Computed values

Formula, Symmetry, Case, Theory, Seebeck coefficient at 300 K and a carrier concentration of 1e+18 cm⁻³ [μV/K], Seebeck coefficient at 300 K and a carrier concentration of 1e+19 cm⁻³ [μV/K], Seebeck coefficient at 300 K and a carrier concentration of 1e+20 cm⁻³ [μV/K], Seebeck coefficient at 300 K and a carrier concentration of 1e+21 cm⁻³ [μV/K]
ZnMoO4, C2/c, electrons, HSE06 with spin–orbit coupling, -656, -458, -263, -93